First-principles data

When Mg2HgCdTe4 [No. 156] is calculated with DFT-r2SCAN, the unit-cell volume is 276.8 Å³ and the number of formula units Z is 1.
When tungsten is calculated with GFN1-xTB (tight binding), the volume of the unit cell is 34.17 Å³ and the number of atoms in the cell is 2.